DFT results

GGA-PBEsol gives Mo₂Hf in Fd3̄m a volume of the unit cell (Z = 8) of 420.7 Å³.
PET-MAD-S 1.6 (machine-learned potential) gives Bi₃Cu₂Ag₄Au₃ in P3m1 a volume of the unit cell (12 atoms) of 247.8 Å³.
PET-MAD-S 1.6 (machine-learned potential) gives NaNCS in R3m a cell volume V (hexagonal axes, 12 atoms) of 236.1 Å³.
GGA-PBEsol predicts that brannerite-type V₂CuO₆ in C2/m (remark: doubtful) has a cell volume of 189.0 Å³ and a number of formula units Z of 2.
r²SCAN gives Lu6TeO12 in R-3 a unit cell volume (hexagonal axes, Z = 3) of 731.2 Å³ and a volume per atom of 12.83 Å³.
vdW-DF-cx gives ordered W₀.₅Mo₀.₅S₂ in C2/m a unit cell volume of 423.5 Å³, a number of atoms in the cell of 24 and a volume per atom of 17.65 Å³.
r2SCANh gives AlNaS₂ in P4̄m2 a unit cell volume of 90.42 Å³ and a number of atoms in the cell of 4.
r²SCAN predicts that Cs₃SmP₂O₈ in P3̄m1 has a unit cell volume of 254.8 Å³ and a number of atoms in the cell of 14.
HSE gives InCu₃Ba in I4mm a unit cell volume of 222.7 Å³, a number of formula units Z of 2 and a volume per atom of 22.27 Å³.
r²SCAN predicts that CsO₄Cl in I4/mmm has a unit cell volume of 305.5 Å³ and a number of atoms in the cell of 12.
PET-MAD-S 1.6 (machine-learned potential) gives Cu4Cl3Br in P4/mmm a cell volume V of 134.6 Å³ and a number of atoms in the cell of 8.
r2SCAN+U predicts that Rh₂Ni₁₇O₂₀ in P1 has a unit cell volume of 368.5 Å³ and a number of formula units Z of 1.
r2SCAN+rVV10 predicts that RhCeSb in Pnma has a unit cell volume (Z = 4) of 266.6 Å³ and a volume per atom of 22.22 Å³.
GGA-PBEsol gives MgHg2Zn3Te6 in P3m1 a conventional cell volume (12 atoms) of 371.5 Å³.
GGA-PBEsol predicts that NiAs-type MgS has a unit cell volume of 69.88 Å³, a number of formula units Z of 2 and a volume per atom of 17.47 Å³.
r²SCAN gives Al₄Zn₃AgLa₂ in P4̄m2 a unit cell volume of 202.5 Å³ and a number of formula units Z of 1.